Calculated properties

triclinic PtNi7Si8 in P-1
functional: r2SCAN
C_V at 50 K: 50 J/(mol K)
C_V at 100 K: 165 J/(mol K)
C_V at 200 K: 301 J/(mol K)
C_V at 298 K: 349 J/(mol K)
C_V at 600 K: 386 J/(mol K)
C_V at 1000 K: 394 J/(mol K)